chromium aluminum carbide MAX phase
functional: r2SCAN
modulus of rigidity: 134 GPa
Young's modulus: 317 GPa
lab value: shear modulus 121 GPa (ceramic), Young's modulus 282 GPa (polycrystal, 298 K, dense hot-pressed sample)

YB₃C₃ (Pm3̄n)
functional: r2SCAN
modulus of rigidity: 186 GPa
Young's modulus: 451 GPa

ZrTa₂Ga (Cmcm)
functional: r2SCAN
modulus of rigidity: 57.5 GPa
Young's modulus: 153 GPa
lateral contraction ratio ν: 0.33
volumetric mass density: 11.6 g cm⁻³
B: 151 GPa
elastic anisotropy index Aᵁ: 1.8

SrNiF6 (R-3)
functional: r2SCAN
modulus of rigidity: 32 GPa
Young's modulus: 80 GPa